Simulation summary

[RPA, on RPBE's structures] (001) intermetallic ZrNi2Rh surface in Cmcm, #63, sites: 1: adsorption energy ΔE_ads of H at the random-phase approximation (RPA) level = -0.91 eV
[r²SCAN+rVV10] Si2Sb3 in P-6m2, #187: cell volume per atom = 25.9 Å3/atom
[r2SCAN meta-GGA] vanadium germanide (V5Ge3) in I4/mcm, #140: largest magnetic moment from the spin density integrated over an atomic sphere = 1.05 Bohr magnetons, avg. spin splitting (VBM − 1 eV to VBM) = 0.011 eV, mean spin splitting ⟨ΔEs⟩ of the empty bands (lowest 1 eV) = 0.014 eV, maximum current spin polarization = 0.0 %, relative energy of the lowest-lying non-altermagnetic spin structure (lowest altermagnet taken as zero) = 20 meV per magnetic atom
[HSE06+D3(BJ)] ordered Hf0.5Ti0.5Se2 in P2/m, #10, external pressure of 2 GPa: cell volume per atom = 21.1 Å3/atom